DFT results

PET-OMat-S (machine-learned potential) predicts that TiCo6Al6 (Immm) has a lowest optical phonon frequency at Γ (imaginary shown as negative) of 64.92 cm^-1.
DFT-PBEsol gives AuAl (P-6m2) a lowest optical phonon frequency at Γ (imaginary shown as negative) of 189.9 cm^-1.
SevenNet-l3i5 (machine-learned potential) gives Cs2SrMg2S4 (C2/m, #12) a lowest optical phonon frequency at Γ (imaginary shown as negative) of 35.90 cm^-1.
DFT-PBEsol predicts that Mg2CdZn3O6 (P3m1, #156) has a lowest optical phonon frequency at Γ (imaginary shown as negative) of 61.93 cm^-1, an ε∞ (isotropic average) of 4.830 and a polarization-averaged long-wavelength refractive index of 2.198.
DFT (r2SCAN) gives W3Ru (Immm, #71) a lowest optical phonon frequency at Γ (imaginary shown as negative) of 99.21 cm^-1.
DFT-PBEsol gives Zr3FeRh2 (P4/mmm, #123) a lowest optical phonon frequency at Γ (imaginary shown as negative) of 64.47 cm^-1.
DFT-PBEsol gives SnGe (P3m1, #156) (external pressure of 1.5 GPa) a lowest optical phonon frequency at Γ (imaginary shown as negative) of 31.94 cm^-1.
WC gives CdPbN2 (I-42d) a lowest optical phonon frequency at Γ (imaginary shown as negative) of 82.21 cm^-1.
DFT-PBEsol predicts that CoNi2 (I4/mmm, #139) (biaxial ε∥ = -0.5%, (001) plane) has a lowest optical phonon frequency at Γ (imaginary shown as negative) of 191.8 cm^-1.
DFT-PBEsol gives Sr2CdPSb (Cmc21) (on the lattice of Sr2CdAsSb) a lowest optical phonon frequency at Γ (imaginary shown as negative) of 49.34 cm^-1.
DFT-PBEsol gives Sm2SbO2 (I4/mmm, #139) a lowest optical phonon frequency at Γ (imaginary shown as negative) of 65.33 cm^-1.
PET-OMat-S (machine-learned potential) predicts that Sr2TiSnO6 (I4/m, #87) has a lowest optical phonon frequency at Γ (imaginary shown as negative) of -45.19 cm^-1.
hybrid DFT (HSE06) gives Hf4N (Cmmm, #65) (in the Ti4N lattice) a lowest optical phonon frequency at Γ (imaginary shown as negative) of -35.93 cm^-1.
hybrid DFT (HSE06) predicts that SrRh3Ga2 (P6/mmm, #191) has a lowest optical phonon frequency at Γ (imaginary shown as negative) of 50.98 cm^-1.
DFT (r2SCAN) gives Ba3Hf3Sb2P4 (P-1, #2) a lowest optical phonon frequency at Γ (imaginary shown as negative) of 63.24 cm^-1.
hybrid DFT (HSE06) gives Zn4SSeTe2 (Cm, #8) a lowest optical phonon frequency at Γ (imaginary shown as negative) of 51.24 cm^-1.